Simulation summary

Li2NpSe4Tl2 in C2/m / r2SCAN+rVV10 / largest spin moment within a sphere 3.07 μB
Ga4BP5 in R3m / PET-OMAD-S (machine-learned potential) / formation energy -0.26 eV/atom